First-principles data

Within r2SCAN, Nb₂PdSn (No. 71) is found to have a d_NN(Nb–Nb) of 2.79 Å and a NN Pd–Sn separation of 2.79 Å.